When Pb2AlBiO6 in Fm-3m, #225 is calculated with HSE06 hybrid DFT, the volume of the conventional unit cell (40 atoms) is 507.3 Å³. When γ-CuTi-type TiAg is calculated with HSE06 hybrid DFT, the volume of the conventional unit cell is 69.06 Å³ and the number of atoms in the cell is 4. When CdHgSe2 in P3m1, #156 is calculated with DFT (PBEsol), the volume of the conventional unit cell (4 atoms) is 114.6 Å³. When CrW2NbC4 in Pmm2, #25 is calculated with MACE-MPA-0 (machine-learned potential), the volume of the conventional unit cell is 81.72 Å³ and the number of atoms in the cell is 8. When LaYMo2O8 in I-4m2, #119 is calculated with r2SCAN+rVV10, the volume of the conventional unit cell is 362.1 Å³ and the number of atoms in the cell is 24. We ran r2SCAN meta-GGA on Rb3TiCl2F4 in P4/mmm, #123 and found that its volume of the conventional unit cell is 223.4 Å³, its number of atoms in the cell is 10 and its volume per atom is 22.34 Å³. We ran DFT (PBEsol) on CsRbGe2Cl6 in Pm, #6 and found that its volume of the conventional unit cell is 311.9 Å³ and its number of formula units Z is 1. When Fe2Bi2O7 in C2/m, #12 is calculated with HSE06 hybrid DFT (remark: doubtful), the volume of the conventional unit cell is 315.8 Å³ and the number of atoms in the cell is 22. We ran r2SCAN+rVV10 on BaNiBiO6 in P312, #149 and found that its volume of the conventional unit cell is 136.3 Å³, its number of formula units Z is 1 and its volume per atom is 15.14 Å³. We ran r2SCAN meta-GGA on KAg3SnSe4 in P-43m, #215 and found that its volume of the conventional unit cell (Z = 1) is 289.7 Å³. When Ta2VRu3Co3Pt3 in P-1, #2 is calculated with r2SCAN meta-GGA, the volume of the conventional unit cell (Z = 1) is 163.0 Å³ and the volume per atom is 13.58 Å³. We ran DFT (PBEsol) on Y3Sb2Se in P-3m1, #164 and found that its volume of the conventional unit cell (6 atoms) is 160.5 Å³. When HfSiC2 in P-4m2 is calculated with PET-MAD-S 1.6 (machine-learned potential), the volume of the conventional unit cell is 51.40 Å³ and the number of atoms in the cell is 4. We ran DFT (PBEsol) on Heusler FeCo2In in Fm-3m, #225 and found that its volume of the conventional unit cell (16 atoms) is 202.8 Å³. We ran r2SCAN+rVV10 on CuAl2-type Mo2B and found that its volume of the conventional unit cell (12 atoms) is 144.9 Å³. We ran PET-OMAD-S (machine-learned potential) on Zr2N2S in I4/mmm and found that its volume of the conventional unit cell (10 atoms) is 201.5 Å³ and its volume per atom is 20.15 Å³. We ran SevenNet-0+D3(BJ) (machine-learned potential) on SrTiO3 in P4mm, #99 and found that its volume of the conventional unit cell is 60.17 Å³ and its number of atoms in the cell is 5. We ran MACE-MPA-0 (machine-learned potential) on Zr4V8W4C5N3 in Fmm2, #42 and found that its volume of the conventional unit cell (96 atoms) is 1192 Å³. We ran r2SCAN meta-GGA on Mg7In in P-6m2, #187 and found that its volume of the conventional unit cell (8 atoms) is 179.8 Å³. We ran DFT-LDA on NbMo2WS8 in P-6m2, #187 and found that its volume of the conventional unit cell is 205.3 Å³ and its number of atoms in the cell is 12. We ran DFT (PBE) on Na2Ti2Sb2O in I4/mmm, #139 and found that its volume of the conventional unit cell is 289.7 Å³ and its number of formula units Z is 2. When ScAl2N3 in P3m1, #156 is calculated with PET-OMat-S (machine-learned potential), the volume of the conventional unit cell is 71.74 Å³ and the number of formula units Z is 1. We ran DFT (PBE) on PtIr2NiSi4 in Pm and found that its volume of the conventional unit cell is 114.4 Å³, its number of formula units Z is 1 and its volume per atom is 14.30 Å³. When WPt4Ag3 in I4/mmm, #139 is calculated with HSEsol, the volume of the conventional unit cell is 248.1 Å³, the number of formula units Z is 2 and the volume per atom is 15.51 Å³.